With DFT-r2SCAN, we obtain for rhombohedral Zn17Gd2 (R-3m, no. 166) a Gd 5d orbital occupancy per atom of 3.2, an EF-referenced center of mass of the occupied Gd 5d partial DOS of -2.14 eV, a Gd 4f orbital occupancy per atom of 7.0, an EF-referenced center of mass of the occupied Gd 4f partial DOS of -5.49 eV, a Zn 3d orbital occupancy per atom of 10 and an EF-referenced center of mass of the occupied Zn 3d partial DOS of -7.75 eV.
With DFT-r2SCAN, we obtain for TcP2O7 (P21) a Tc 4d orbital occupancy per atom of 4.7, a VBM-referenced center of mass of the occupied Tc 4d partial DOS of -3.36 eV, a P 3p orbital occupancy per atom of 1.1, a VBM-referenced center of mass of the occupied P 3p partial DOS of -6.56 eV, an O 2p orbital occupancy per atom of 5.0 and a VBM-referenced center of mass of the occupied O 2p partial DOS of -4.20 eV.
With DFT-r2SCAN, we obtain for Pd8Ge2Te (C2/m) a Pd 4d orbital occupancy per atom of 9.3, an EF-referenced center of mass of the occupied Pd 4d partial DOS of -2.98 eV, a Ge 4s orbital occupancy per atom of 1.4, an EF-referenced center of mass of the occupied Ge 4s partial DOS of -9.64 eV, a Ge 4p orbital occupancy per atom of 2.7 and an EF-referenced center of mass of the occupied Ge 4p partial DOS of -4.41 eV.
Calculations on SrLaIr2Ga2 (P-3m1) with DFT-r2SCAN yield a Ga 4s orbital occupancy per atom of 1.3, an EF-referenced center of mass of the occupied Ga 4s partial DOS of -6.71 eV, a Ga 4p orbital occupancy per atom of 2.2 and an EF-referenced center of mass of the occupied Ga 4p partial DOS of -2.76 eV.
Calculations on Y3Mg3Pt2Ag (P-62m) with DFT-r2SCAN yield an Y 4d orbital occupancy per atom of 2.2, an EF-referenced center of mass of the occupied Y 4d partial DOS of -2.20 eV, a Pt 5d orbital occupancy per atom of 9.1, an EF-referenced center of mass of the occupied Pt 5d partial DOS of -3.48 eV, an Ag 4d orbital occupancy per atom of 9.8 and an EF-referenced center of mass of the occupied Ag 4d partial DOS of -5.61 eV.
Calculations on CuAg4Ga2 (Cmmm) with DFT-r2SCAN yield a Ga 4p orbital occupancy per atom of 2.6 and an EF-referenced center of mass of the occupied Ga 4p partial DOS of -3.45 eV.
Calculations on rhombohedral Ga2Ac2S (R-3m, no. 166) with r2SCAN+rVV10 yield a S 3p orbital occupancy per atom of 4.5 and an EF-referenced center of mass of the occupied S 3p partial DOS of -4.28 eV.
With r2SCAN+rVV10, we obtain for triclinic AlC3NS2Cl5 (P-1, no. 2) a S 3p orbital occupancy per atom of 3.3, a VBM-referenced center of mass of the occupied S 3p partial DOS of -4.35 eV, a Cl 3p orbital occupancy per atom of 5.4 and a VBM-referenced center of mass of the occupied Cl 3p partial DOS of -1.96 eV.